We ran rev-vdW-DF2 on PNCl2 (No. 33) and found that its density is 2.21 g/cm³ and its energy above competing phases is 15 meV/atom. When PNCl2 (Pna21) is measured, the density is 2.22 g/cm³ (poly(phosphonitrile chloride), orthorhombic, crystal density). We ran r²SCAN on LiHo2Al (No. 225) and found that its density is 6.38 g/cm³, its energy above competing phases is 9 meV/atom and its states at Fermi level is 0.63 per eV per atom. We ran r²SCAN+rVV10 on ordered Na0.25Li0.75I (No. 29) and found that its density is 3.34 g/cm³ and its cohesive energy is 2.84 eV/atom. We ran r²SCAN+rVV10 on Ag3AuI4 (No. 221) and found that its density is 7.75 g/cm³, its cohesive energy is 2.53 eV/atom and its states at Fermi level is 0.139 per eV per atom. We ran r²SCAN on GaAlO3 (No. 148) and found that its density is 5.30 g/cm³, its energy above competing phases is 13 meV/atom and its cohesive energy is 5.68 eV/atom. When AuIn2 (No. 14) is calculated with GGA-PBE, the density is 9.33 g/cm³, the energy above competing phases is 86 meV/atom, the cohesive energy is 2.72 eV/atom and the states at Fermi level is 0.38 per eV per atom. Experiment gives AuIn2 (Fm-3m) a density of 10.3 g/cm³. When Na2PtS2 (No. 12) is calculated with r²SCAN+rVV10, the density is 5.02 g/cm³, the energy above competing phases is -20 meV/atom and the cohesive energy is 3.92 eV/atom. When Yb3Pt4 (R-3) is calculated with r²SCAN, the density is 15.48 g/cm³, the energy above competing phases is 66 meV/atom, the cohesive energy is 5.22 eV/atom and the states at Fermi level is 1.99 per eV per atom. When LaCrMoO6 (No. 15) is calculated with r²SCAN+U, the density is 5.57 g/cm³. When RhPtSi (Pnma) (no spin) is calculated with r²SCAN, the density is 13.10 g/cm³, the cohesive energy is 5.99 eV/atom and the states at Fermi level is 0.46 per eV per atom. When PbGe4S5 (No. 156) is calculated with vdW-DF3-opt2, the density is 5.02 g/cm³ and the energy above competing phases is 67 meV/atom. We ran r²SCAN on Sc4IrPt6Ga6 (No. 229) and found that its density is 11.73 g/cm³, its cohesive energy is 5.44 eV/atom and its states at Fermi level is 0.474 per eV per atom. We ran r²SCAN+rVV10 on Rb2Mo2O7 (Ama2) and found that its density is 4.14 g/cm³, its energy above competing phases is 9 meV/atom and its cohesive energy is 5.32 eV/atom. When TiO2 (No. 59) is calculated with rev-vdW-DF2, the density is 3.89 g/cm³ and the energy above competing phases is 55 meV/atom. In the lab, TiO2 (rutile, P42/mnm) shows a density of 4.25 g/cm³. We ran r²SCAN+U on MgV2O4 (No. 40) and found that its density is 4.68 g/cm³ and its energy above competing phases is 63 meV/atom. As measured, MgV2O4 (magnesiocoulsonite, spinel, Fd-3m) has a density of 4.31 g/cm³ (natural mineral). We ran r²SCAN+rVV10 on SrPtP (P-6m2) and found that its density is 7.99 g/cm³, its energy above competing phases is 17 meV/atom, its cohesive energy is 5.10 eV/atom and its states at Fermi level is 0.39 per eV per atom.